Crystal & Space group & Theory & Unit cell volume [Å³] & Number of atoms in the cell \\
\hline
VO (vanadium(II) oxide) & Pmmn & r²SCAN+rVV10 & 38.48 & 4 \\